{"formula": "V2HfO6", "sg": "C2/m, no. 12", "case": "start: r²SCAN", "xc": "G0W0 from r²SCAN", "Eg (G0W0/r2SCAN) [eV]": 1.99, "smallest direct QP gap between same-spin bands from single-shot GW on r2SCAN [eV]": 2.04, "energy separation between spin-up and spin-down conduction band edges from one-shot GW on r2SCAN [eV]": 0.00, "exchange splitting of the valence band maximum from G₀W₀ on top of r²SCAN [eV]": 0.00}